Calculated properties

PrCd3P3 (#194), calculated at 300 K by r2SCAN meta-GGA => lattice contribution to the thermal conductivity parallel to a 3.1 W/m·K, lattice contribution to the b-axis thermal conductivity 3.1 W/m·K, κL,c 0.94 W/m·K
MnP4 (Cc), at 300 K by r2SCAN meta-GGA => lattice thermal conductivity κL 44 W/m·K, lattice thermal conductivity κ_pure of isotopically pure material 44 W/m·K, phonon thermal conductivity κph in grains of size 100 nm 19 W/m·K, thermal diffusivity α (lattice only) 19 mm²/s, volumetric heat capacity at constant volume 2.27 MJ/(m³ K), anharmonic phonon linewidth as a percentage of phonon frequency (weighted by heat capacity) 0.18
CoCr2Se3S (Cm), at 600 K by r2SCAN meta-GGA => lattice thermal conductivity κL 1.8 W/m·K, lattice thermal conductivity κ_pure of isotopically pure material 1.8 W/m·K, phonon thermal conductivity κph in grains of size 100 nm 1.5 W/m·K, thermal diffusivity α (lattice only) 0.83 mm²/s, volumetric heat capacity at constant volume 2.21 MJ/(m³ K), anharmonic phonon linewidth as a percentage of phonon frequency (weighted by heat capacity) 3.7
MgZn2WO6 (#146), calculated at 300 K by r2SCAN meta-GGA => lattice contribution to the thermal conductivity parallel to a 2.7 W/m·K, lattice contribution to the b-axis thermal conductivity 2.7 W/m·K, κL,c 2.6 W/m·K
CsGa3S5 (#14), calculated at 600 K by r2SCAN+rVV10 => lattice thermal conductivity κL 0.58 W/m·K, lattice thermal conductivity κ_pure of isotopically pure material 0.58 W/m·K, phonon thermal conductivity κph in grains of size 100 nm 0.51 W/m·K, thermal diffusivity α (lattice only) 0.37 mm²/s, volumetric heat capacity at constant volume 1.55 MJ/(m³ K), anharmonic phonon linewidth as a percentage of phonon frequency (weighted by heat capacity) 4.4
Mg14NiMnO16 (Pmmm), at 600 K by r2SCAN+U => lattice thermal conductivity κL 14 W/m·K, lattice thermal conductivity κ_pure of isotopically pure material 14 W/m·K, phonon thermal conductivity κph in grains of size 100 nm 8.0 W/m·K, thermal diffusivity α (lattice only) 3.4 mm²/s, volumetric heat capacity at constant volume 4.08 MJ/(m³ K), anharmonic phonon linewidth as a percentage of phonon frequency (weighted by heat capacity) 2.3
cesium triborate (#19), calculated at 300 K by r2SCAN meta-GGA => lattice thermal conductivity κL 1.3 W/m·K, phonon thermal conductivity κph in grains of size 100 nm 1.2 W/m·K, thermal diffusivity α (lattice only) 0.78 mm²/s, volumetric heat capacity at constant volume 1.66 MJ/(m³ K)
Ta2FePtSn2 (#122), calculated at 300 K by r2SCAN meta-GGA => lattice contribution to the thermal conductivity parallel to a 11 W/m·K, lattice contribution to the b-axis thermal conductivity 11 W/m·K, κL,c 9.5 W/m·K